DFT results

Mg₄PdGa₃ (Pmm2) | DFT-r2SCAN | cell volume: 145.6 Å³ | number of formula units Z: 1 | volume per atom: 18.20 Å³
CdZnO2 (P3m1) | MACE-MPA-0+D3(BJ) (machine-learned potential) | unit cell volume: 56.98 Å³ | number of formula units Z: 1
In₃GaO (Pm-3m) | MACE-MPA-0 (machine-learned potential) | unit cell volume (Z = 1): 104.5 Å³
NdNi₁₀Ga₃ (Fmm2) | DFT-PBE | unit cell volume: 1471 Å³ | number of atoms in the cell: 112
MgCdTeS (Cm) | PET-MAD-S 1.6 (machine-learned potential) | unit cell volume: 457.9 Å³ | number of formula units Z: 4
Mg₂ZnO₃ (Cmc2₁) | DFT-PBE | unit cell volume (24 atoms): 293.6 Å³
Sc3Bi2 (R-3m) | DFT (LDA) | unit cell volume (hexagonal axes, Z = 6): 762.4 Å³ | volume per atom: 25.41 Å³
BaIrH₅ (Pna2₁) | DFT-r2SCAN | cell volume: 323.7 Å³ | number of formula units Z: 4
NiBr₃ (R-3c) | DFT-PBEsol | conventional cell volume (hexagonal axes): 532.5 Å³ | number of atoms in the cell: 24 | volume per atom: 22.19 Å³
AlBP₂ (P3m1) | DFT-PBEsol | volume of the conventional unit cell (4 atoms): 63.13 Å³ | volume per atom: 15.78 Å³
RbAgSnCl₆ (P312) | rSCAN | cell volume (9 atoms): 286.5 Å³
Mn2Co4GeSb (R-3m) | PET-OMat-S (machine-learned potential) | cell volume V (hexagonal axes): 304.6 Å³ | number of atoms in the cell: 24